## Rb2CeCuF8 in P-1
r²SCAN+U results
rubidium 4p occupation number per atom: 6.0
normalized first moment of the occupied Rb 4p projected density of states about the VBM: -7.46 eV
cerium 5d occupation number per atom: 1.1
normalized first moment of the occupied Ce 5d projected density of states about the VBM: -3.41 eV
cerium 4f occupation number per atom: 0.8
normalized first moment of the occupied Ce 4f projected density of states about the VBM: -2.20 eV

## In2GaAs3 in Imm2
DFT-LDA results
formation energy: -0.23 eV per atom

## KLi6TaO6 in R-3m
HSE06 hybrid DFT results
calculated minimum direct band gap: 6.34 eV
calculated band gap with SOC: 6.11 eV
calculated direct band gap with SOC: 6.29 eV

## YPdAuZn in R3m
r2SCAN meta-GGA results
K_0: 95 GPa